{"compound": "Ru4B", "space_group": "P-3m1, No. 164", "method": "r²SCAN", "unit cell volume [Å³]": 61.30, "number of atoms in the cell": 5}
{"compound": "Co8Li3ZnGe4", "space_group": "I4/mmm, No. 139", "method": "HSE", "unit cell volume [Å³]": 355.5, "number of atoms in the cell": 32}
{"compound": "β-GaSe", "space_group": "P63/mmc, No. 194", "method": "vdW-DF-cx", "unit cell volume (Z = 4) [Å³]": 195.1}
{"compound": "WAl3", "space_group": "I4/mmm, No. 139", "method": "GGA-PBEsol", "unit cell volume [Å³]": 119.4, "number of atoms in the cell": 8}
{"compound": "Ga4AsSb3", "space_group": "I-42m, No. 121", "method": "HSE", "unit cell volume [Å³]": 437.3, "number of formula units Z": 2}
{"compound": "Nb3Rh", "space_group": "P4/mmm, No. 123", "method": "r²SCAN", "unit cell volume (Z = 4) [Å³]": 270.6, "volume per atom [Å³]": 16.91}
{"compound": "Pb2SnSSe2", "space_group": "P3m1, No. 156", "method": "GGA-PBE", "unit cell volume [Å³]": 169.8, "number of formula units Z": 1}
{"compound": "body-centered cubic Ti", "method": "GGA-PBEsol", "unit cell volume (2 atoms) [Å³]": 33.08}
{"compound": "BaPb2(AsO4)2", "space_group": "R-3m", "method": "r²SCAN", "unit cell volume (hexagonal axes, Z = 3) [Å³]": 577.6}
{"compound": "Ba2Ga4Te3Se5", "space_group": "Pm, No. 6", "method": "PET-OMat-S (machine-learned potential)", "unit cell volume [Å³]": 460.2, "number of formula units Z": 1}
{"compound": "Ba4TiN4", "space_group": "P-1, No. 2", "method": "r2SCANh", "unit cell volume [Å³]": 380.2, "number of formula units Z": 2}
{"compound": "Sc3Ga4Si2", "space_group": "P-62m, No. 189", "method": "r²SCAN", "unit cell volume [Å³]": 155.7, "number of formula units Z": 1}
{"compound": "Cu2SnGaP4", "space_group": "I-4, No. 82", "method": "GGA-PBEsol", "unit cell volume (16 atoms) [Å³]": 312.1}
{"compound": "SrMg7P", "space_group": "I4mm, No. 107", "method": "r²SCAN", "unit cell volume (18 atoms) [Å³]": 423.4}
{"compound": "CaCu5", "space_group": "P6/mmm, No. 191", "method": "r²SCAN", "unit cell volume [Å³]": 88.44, "number of atoms in the cell": 6, "volume per atom [Å³]": 14.74}
{"compound": "parkerite-type Ni3Bi2S2", "method": "r²SCAN", "unit cell volume [Å³]": 515.2, "number of formula units Z": 4}
{"compound": "HgHfF6", "space_group": "R-3, No. 148", "method": "SevenNet-0+D3(BJ) (machine-learned potential)", "remark": "doubtful: it relaxed to a cell whose proportions differ from the given one's by over 8%", "unit cell volume (hexagonal axes, 24 atoms) [Å³]": 390.1, "volume per atom [Å³]": 16.25}
{"compound": "BaTeO3", "space_group": "R3m, No. 160", "method": "r²SCAN", "unit cell volume (hexagonal axes) [Å³]": 277.7, "number of formula units Z": 3}
{"compound": "Ca2MgCu3As3", "space_group": "P63/mmc, No. 194", "method": "r2SCAN+rVV10", "unit cell volume (Z = 2) [Å³]": 330.7, "volume per atom [Å³]": 18.37}
{"compound": "La3Ni", "space_group": "Pnma, No. 62", "method": "r²SCAN", "unit cell volume [Å³]": 473.1, "number of formula units Z": 4}
{"compound": "Mg7ZnO8", "space_group": "Fm-3m, No. 225", "method": "HSE", "unit cell volume [Å³]": 597.8, "number of formula units Z": 4}
{"compound": "CaAgZn2", "space_group": "R-3m", "method": "PET-OMat-S (machine-learned potential)", "unit cell volume (hexagonal axes) [Å³]": 261.7, "number of atoms in the cell": 12}
{"compound": "TaTi3P4", "space_group": "C2, No. 5", "method": "GGA-PBEsol", "unit cell volume [Å³]": 242.4, "number of formula units Z": 2, "volume per atom [Å³]": 15.15}
{"compound": "K8Ba7SnNb8S32", "space_group": "Pm, No. 6", "method": "HSEsol", "unit cell volume [Å³]": 1579, "number of atoms in the cell": 56}